DFT results

Formula & System & Functional & Remark & Theoretical widest gap near the Fermi level [eV] & Theoretical gap between filled and empty levels [eV] & experiment \\
\hline
monoclinic silver(I) carbonate & Fe$_{\mathrm{Ag}}$ defect, 1 of 12 replaced & r²SCAN & doubtful: the moment doesn't fit the electron count, so bands are partly filled on this k-mesh & 0.476 & 0.000 & undoped Ag2CO3 (monoclinic, P21/m): band gap = 2.5 eV \\